Computed values

With DFT (r2SCAN), we obtain for Ca2Au2AsSb in P3m1 a conventional cell volume of 143.9 Å³ and a number of formula units Z of 1. With r²SCAN+rVV10, we obtain for NaTlCaCl4 in Imma a unit cell volume of 810.9 Å³, a number of atoms in the cell of 28 and a volume per atom of 28.96 Å³. With DFT (r2SCAN), we obtain for intermetallic V5CrGa2 in No. 115 a conventional cell volume of 111.1 Å³, a number of atoms in the cell of 8 and a volume per atom of 13.89 Å³. Calculations on cobalt nickel silicide (CoNiSi4) in No. 123 with DFT (PBEsol) yield a unit-cell volume (6 atoms) of 75.83 Å³ and a volume per atom of 12.64 Å³. With EAM (force field), we obtain for intermetallic TiAuAl in No. 71 a unit-cell volume of 215.7 Å³ and a number of formula units Z of 4. With DFT-LDA, we obtain for CuGa2PSe2 in No. 119 a volume of the conventional unit cell of 247.8 Å³, a number of formula units Z of 2 and a volume per atom of 20.65 Å³. With CAM-B3LYP, we obtain for In4Al3As2P5 in R3m a volume of the unit cell (hexagonal axes, Z = 3) of 1012 Å³. With DFT (PBE), we obtain for YPbPS in No. 123 a unit cell volume of 98.65 Å³ and a number of atoms in the cell of 4. Calculations on scandium lanthanum boride (Sc3LaB) in No. 221 with MACE-MPA-0 (machine-learned potential) yield a unit cell volume (Z = 1) of 113.1 Å³. Calculations on strontium nickel oxide (SrNiO3) in No. 185 with r²SCAN+U yield a cell volume of 360.9 Å³, a number of atoms in the cell of 30 and a volume per atom of 12.03 Å³. Calculations on neodymium mercury oxide (Nd2HgO4) in No. 12 with r²SCAN+rVV10 yield a unit-cell volume (28 atoms) of 461.7 Å³ and a volume per atom of 16.49 Å³. With vdW-DF-C09, we obtain for Ga2Al2Te3Se3 in No. 8 a cell volume V of 520.6 Å³, a number of formula units Z of 2 and a volume per atom of 26.03 Å³. With DFT (r2SCAN), we obtain for Cs2AgF6 in I4/mmm a conventional cell volume of 371.2 Å³ and a number of atoms in the cell of 18. With PET-OMAD-S (machine-learned potential), we obtain for In4PNAs2 in No. 6 a unit-cell volume (Z = 1) of 192.0 Å³. With DFT (PBEsol), we obtain for intermetallic Ba5Zn3 in No. 140 a cell volume V (32 atoms) of 1215 Å³. Calculations on Cu2SiSe3 in No. 44 with DFT-LDA yield a volume of the conventional unit cell of 240.0 Å³ and a number of atoms in the cell of 12. With DFT (r2SCAN), we obtain for scandium zirconium copper arsenide (ScZrCu2As3) in No. 186 a unit cell volume (Z = 2) of 255.9 Å³ and a volume per atom of 18.28 Å³. Calculations on cesium zinc silicide (Cs2ZnSi) in No. 63 with DFT (PBEsol) yield a conventional cell volume (16 atoms) of 576.1 Å³ and a volume per atom of 36.00 Å³. Calculations on B4C in No. 8 with MS2 yield a unit cell volume of 215.1 Å³ and a number of atoms in the cell of 30. Calculations on magnesium scandium gallium oxide (Mg3ScGaO6) in No. 160 with MACE-MPA-0 (machine-learned potential) yield a unit-cell volume (hexagonal axes, Z = 3) of 392.8 Å³ and a volume per atom of 11.90 Å³. With DFT (r2SCAN), we obtain for Na2BiSbSe4 in No. 5 a unit cell volume (16 atoms) of 436.8 Å³. With DFT-LDA, we obtain for ordered Sc0.25Al0.75N in No. 156 a unit cell volume (8 atoms) of 88.98 Å³. Calculations on CaLa2Ru2 in P-6m2 with DFT (PBE) yield a cell volume V (5 atoms) of 163.8 Å³ and a volume per atom of 32.76 Å³. With DFT (r2SCAN), we obtain for NaBa3N in P63/mmc a unit cell volume of 435.2 Å³, a number of atoms in the cell of 10 and a volume per atom of 43.52 Å³. Calculations on lithium zirconium sulfide (Li4ZrS4) in No. 12 with DFT (r2SCAN) yield a unit cell volume (18 atoms) of 346.3 Å³ and a volume per atom of 19.24 Å³. With PBE+U, we obtain for KLi3Fe4F12 in Pm a unit cell volume of 247.0 Å³ and a number of formula units Z of 1. Calculations on cobalt chromium iron oxide (Co2CrFe3O8) in No. 166 with DFT (PBE) yield a unit-cell volume (hexagonal axes, Z = 3) of 435.3 Å³ and a volume per atom of 10.36 Å³. With DFT (PBEsol), we obtain for HfGeSi4N8 in No. 6 a volume of the conventional unit cell of 164.3 Å³ and a number of formula units Z of 1. Calculations on intermetallic BaYZn4 in No. 71 with hybrid DFT (HSE06) (remark: doubtful: it relaxed to a cell whose proportions differ from the given one's by over 8%) yield a conventional cell volume of 293.0 Å³, a number of atoms in the cell of 12 and a volume per atom of 24.42 Å³. With rVV10, we obtain for P in No. 166 a conventional cell volume (hexagonal axes, 24 atoms) of 616.7 Å³ and a volume per atom of 25.70 Å³. Calculations on cesium barium telluride (Cs2Ba2Te3) in No. 166 with r²SCAN+rVV10 yield a unit cell volume (hexagonal axes, Z = 3) of 989.7 Å³ and a volume per atom of 47.13 Å³. With r²SCAN+D3(BJ), we obtain for Ba2BiSb3O8 in No. 8 a conventional cell volume of 569.0 Å³ and a number of atoms in the cell of 28.